DFT results

r2SCAN meta-GGA predicts that Cu11Mg4O15 [Pm] has an elastic constant (C11) of 163 GPa, an elastic constant (C12) of 88.5 GPa, an elastic constant (C13) of 51.8 GPa, an elastic constant (C22) of 353 GPa, an elastic constant (C23) of 81.6 GPa and an elastic constant (C33) of 131 GPa.
r2SCAN meta-GGA gives La4B4Cl5 [C2/m, #12] an elastic constant (C46) of -4.4 GPa.
r2SCAN+U+rVV10 gives the zinc manganese oxide ZnMn3O10 [P1, #1] an elastic constant (C45) of 0.0 GPa.
r2SCAN+U predicts that the barium thulium nickel oxide BaTm2NiO5 [Pnma, #62] has an elastic constant (C44) of 63.9 GPa, an elastic constant (C55) of 106 GPa and an elastic constant (C66) of 60.2 GPa.